Computed values

Ga4SnSb2Te [No. 121] was studied in r2SCAN+rVV10, where its cell volume equals 464.2 Å³, its number of formula units Z equals 2 and its volume per atom equals 29.01 Å³.

Within DFT-HSE06, Ba4SbTe2I [No. 22] is found to have a cell volume (32 atoms) of 1415 Å³.

AlGa2BNP3 [Pm] was studied in r2SCAN+D3(BJ), where its cell volume (Z = 1) equals 124.9 Å³.

Within DFT-HSE06, Ag3TeSe3Br [R3m] is found to have a cell volume (hexagonal axes) of 702.9 Å³ and a number of formula units Z of 3.

CaRhSi2 [No. 11] was studied in DFT-PBEsol, where its cell volume (Z = 2) equals 141.9 Å³.

Cs4(N3)3Br [No. 127] was studied in DFT-r2SCAN, where its cell volume equals 684.3 Å³, its number of formula units Z equals 2 and its volume per atom equals 24.44 Å³.

Within DFT-PBE, Ca9Ge [No. 63] is found to have a cell volume (Z = 4) of 1550 Å³.

Within PET-OMat-S (machine-learned potential), Ni3Zn2PtCu9 [No. 8] is found to have a cell volume of 364.2 Å³ and a number of formula units Z of 2.

EuSn3 [No. 123] was studied in DFT-r2SCAN, where its cell volume (4 atoms) equals 107.4 Å³.

CsSbP2S6 [No. 4] was studied in DFT-PBE, where its cell volume equals 598.0 Å³ and its number of atoms in the cell equals 20.

Within DFT-r2SCAN, RbHg2F8 [No. 2] is found to have a cell volume of 174.3 Å³ and a number of formula units Z of 1.

Within DFT-r2SCAN, WPd5Cu4 [No. 123] is found to have a cell volume of 136.0 Å³ and a number of atoms in the cell of 10.

Ti2Cr [No. 139] was studied in DFT-r2SCAN, where its cell volume (Z = 2) equals 90.56 Å³.

Within DFT-PBEsol, VWCN [P3m1] is found to have a cell volume of 75.90 Å³ and a number of atoms in the cell of 8.

Within DFT-r2SCAN, Sr2BeWO6 [No. 225] is found to have a cell volume of 446.8 Å³ and a number of atoms in the cell of 40.

Within SCAN+rVV10, CaHF [F-43m] is found to have a cell volume (Z = 4) of 158.9 Å³.